With r²SCAN, we obtain for Pd4Cu4Au [I4/mmm] an electric field gradient Vzz at Pd of -1.06 ×10²¹ V/m², an unsigned quadrupole coupling constant (QCC) of Pd of 16.9 MHz, a highest Pd NQR frequency of 4.71 MHz, an electric field gradient Vzz at Cu of -1.17 ×10²¹ V/m² and a η of the EFG at Cu of 0.42. With r²SCAN, we obtain for V2CrNi [P4/mmm] an electric field gradient Vzz at V of 2.23 ×10²¹ V/m², a η of the EFG at V of 0.04, an unsigned quadrupole coupling constant (QCC) of V of 2.80 MHz, a highest V NQR frequency of 0.600 MHz, an electric field gradient Vzz at Cr of -2.65 ×10²¹ V/m² and a η of the EFG at Cr of 0.00. Calculations on Cs2KMgF6 [Fm-3m] with r²SCAN yield an electric field gradient Vzz at Cs of -0.126 ×10²¹ V/m², a η of the EFG at Cs of 0.00, an unsigned quadrupole coupling constant (QCC) of Cs of 0.010 MHz, a highest Cs NQR frequency of 0.002 MHz, an electric field gradient Vzz at K of -0.008 ×10²¹ V/m² and a η of the EFG at K of 0.00. With r²SCAN, we obtain for Hf2FeSi2 [P4/mbm] an electric field gradient Vzz at Hf of -7.30 ×10²¹ V/m², a η of the EFG at Hf of 0.66, an unsigned quadrupole coupling constant (QCC) of Hf of 595 MHz, a highest Hf NQR frequency of 122 MHz, an electric field gradient Vzz at Fe of -2.11 ×10²¹ V/m² and a η of the EFG at Fe of 0.00. With r2SCAN+rVV10, we obtain for C16H11FeNO5S2 [P-1] an electric field gradient Vzz at N of -9.39 ×10²¹ V/m², a η of the EFG at N of 0.21, an unsigned quadrupole coupling constant (QCC) of N of 4.64 MHz, a highest N NQR frequency of 3.72 MHz, an electric field gradient Vzz at Fe of 6.35 ×10²¹ V/m² and a η of the EFG at Fe of 0.62. Calculations on In2UBr4Cl2 [C2/m] with r2SCAN+U yield an electric field gradient Vzz at In of -2.66 ×10²¹ V/m², a η of the EFG at In of 0.66, an unsigned quadrupole coupling constant (QCC) of In of 49.7 MHz, a highest In NQR frequency of 7.98 MHz, an electric field gradient Vzz at Br of -7.00 ×10²¹ V/m² and a η of the EFG at Br of 0.29. With r2SCAN+U, we obtain for CeUVO6 [P-31c] an electric field gradient Vzz at V of 7.28 ×10²¹ V/m², a η of the EFG at V of 0.00, an unsigned quadrupole coupling constant (QCC) of V of 9.16 MHz, a highest V NQR frequency of 1.96 MHz, an electric field gradient Vzz at O of -2.39 ×10²¹ V/m² and a η of the EFG at O of 0.68. Calculations on In5GaCl8 [F-43m] with r2SCAN+rVV10 yield an electric field gradient Vzz at Ga of 0.00 ×10²¹ V/m².